Simulation summary

K2Sc2As2O7 [P-3m1] was studied in r²SCAN+rVV10, where its cell volume V equals 248.2 Å³ and its number of atoms in the cell equals 13.

BaCaTiSnO6 [F-43m] was studied in DFT-PBEsol, where its cell volume V equals 508.7 Å³ and its number of atoms in the cell equals 40.

YRu2Si2 [I4/mmm] was studied in DFT-PBE, where its cell volume V (Z = 2) equals 167.5 Å³ and its volume per atom equals 16.75 Å³.

SiAl2 [P6222] was studied in RPBE, where its cell volume V equals 145.3 Å³, its number of formula units Z equals 3 and its volume per atom equals 16.14 Å³.

MgGeO2 [Amm2] was studied in rev-vdW-DF2, where its cell volume V (Z = 2) equals 94.53 Å³ and its volume per atom equals 11.82 Å³.

NaYOS [Pmm2] was studied in DFT-PBE, where its cell volume V (4 atoms) equals 92.82 Å³.

CuInO [P3] was studied in DFT-r2SCAN, where its cell volume V equals 990.7 Å³ and its number of atoms in the cell equals 72.

Within DFT-r2SCAN, CaBe8N6 [I-4] is found to have a cell volume V of 465.0 Å³, a number of atoms in the cell of 60 and a volume per atom of 7.750 Å³.

ScHfAu4Si2 [Amm2] was studied in r²SCAN+rVV10, where its cell volume V (Z = 2) equals 275.8 Å³.

Within DFT-HSE06, In3AlN2P2 [Cm] is found to have a cell volume V (16 atoms) of 300.7 Å³.

Within Stillinger-Weber (force field), Hg2Zn2S3Te [P3m1] is found to have a cell volume V of 193.4 Å³, a number of formula units Z of 1 and a volume per atom of 24.18 Å³.

Sr24FeIr7O48 [P-1] was studied in DFT-r2SCAN, where its cell volume V equals 1122 Å³ and its number of formula units Z equals 1.

Within r²SCAN+D4, Nb2CAs MAX phase is found to have a cell volume V (Z = 2) of 114.2 Å³.

fluorite-type PtSn2 was studied in DFT-r2SCAN, where its cell volume V (Z = 4) equals 272.6 Å³.

Within DFT-HSE06, Mg4Pb4TeS3Se4 [P1] is found to have a cell volume V (16 atoms) of 392.5 Å³.

Within DFT-PBEsol, cubic perovskite strontium tin oxide is found to have a cell volume V of 66.95 Å³ and a number of formula units Z of 1.

AgCuHg [Imma] was studied in MACE-MPA-0 (machine-learned potential), where its cell volume V equals 215.8 Å³, its number of formula units Z equals 4 and its volume per atom equals 17.98 Å³.

Within DFT-PBEsol, BaN4 [I4/mmm] is found to have a cell volume V of 175.7 Å³, a number of atoms in the cell of 10 and a volume per atom of 17.57 Å³.

Within MACE-MPA-0 (machine-learned potential), Ba3GeO5 [P-43m] is found to have a cell volume V (Z = 1) of 180.1 Å³.

Within MACE-MPA-0 (machine-learned potential), La3RuAl2O9 [Cmmm] is found to have a cell volume V (Z = 2) of 347.9 Å³ and a volume per atom of 11.60 Å³.

magnesium gallium sulfide [C2/c] was studied in DFT-PBE, where its cell volume V equals 1830 Å³ and its number of formula units Z equals 12.

triplatinum tetroxide [Pm-3n] was studied in DFT-r2SCAN, where its cell volume V equals 175.1 Å³ and its number of formula units Z equals 2.

Ba3SrTa2O9 [P63/m] was studied in r²SCAN+rVV10, where its cell volume V (30 atoms) equals 488.7 Å³.

Ca5Pt [Pnma] was studied in DFT-r2SCAN, where its cell volume V (Z = 4) equals 839.0 Å³ and its volume per atom equals 34.96 Å³.